Simulation summary

AlBNSb in Pmm2 was studied in r2SCAN meta-GGA, where its cell volume V equals 57.98 Å³, its number of atoms in the cell equals 4 and its volume per atom equals 14.50 Å³.

stannite-type copper zinc tin selenide was studied in OFR2, where its cell volume equals 361.9 Å³ and its number of formula units Z equals 2.

Within GGA-PBEsol, Hf3Si3N8 in R3 is found to have a unit cell volume (hexagonal axes, 42 atoms) of 485.4 Å³ and a volume per atom of 11.56 Å³.

Within r2SCAN meta-GGA, Y2Pt3PdZn2 in P3m1 is found to have a unit cell volume of 148.3 Å³ and a number of formula units Z of 1.

La4Pd3Rh in P-1 was studied in HISS, where its unit cell volume (16 atoms) equals 407.1 Å³.

Within r2SCAN meta-GGA, InHf2SbO8 in C2/c is found to have a cell volume (Z = 4) of 583.7 Å³ and a volume per atom of 12.16 Å³.

MoSi2-type Au2Al in I4/mmm was studied in MS2, where its conventional cell volume (6 atoms) equals 96.23 Å³ and its volume per atom equals 16.04 Å³.

Within r2SCAN+rVV10, SC16 gallium(III) arsenide is found to have a unit cell volume of 333.0 Å³ and a number of formula units Z of 8.

Within PET-OMat-S (machine-learned potential), Y3Sc2 in R-3m is found to have a unit cell volume (hexagonal axes, 15 atoms) of 437.3 Å³.

Ti10Sn7 in P-31m was studied in GGA-PBEsol, where its volume of the conventional unit cell equals 316.4 Å³ and its number of atoms in the cell equals 17.

LaCuZnP2 in P3m1 was studied in r2SCAN meta-GGA, where its volume of the unit cell (Z = 1) equals 96.70 Å³.

Within r2SCAN meta-GGA, Ca2IrSi2 in Immm is found to have a cell volume V of 197.4 Å³, a number of atoms in the cell of 10 and a volume per atom of 19.74 Å³.

Within vdW-DF-cx, PtTe2 in P-3m1 is found to have a cell volume (Z = 1) of 73.41 Å³.

Within PET-OMAD-S (machine-learned potential), Cs4Br3I in Cmmm is found to have a unit cell volume of 778.8 Å³ and a number of formula units Z of 2.

Within MACE-MPA-0+D3(BJ) (machine-learned potential), CSe2 (carbon diselenide) in R-3c is found to have a volume of the conventional unit cell (hexagonal axes) of 2056 Å³ and a number of atoms in the cell of 72.

NbAs7O13 in R3m was studied in r2SCAN+D4, where its unit cell volume (hexagonal axes) equals 1003 Å³, its number of formula units Z equals 3 and its volume per atom equals 15.92 Å³.